Computed values

Q: What does DFT-r2SCAN give for Ru₃Nb₂Ge₂ [R3m]?
A: The average second-order on-site IFC of Nb atoms is 221 N/m, the average second-order on-site IFC of Ru atoms is 230 N/m and the average second-order on-site IFC of Ge atoms is 148 N/m.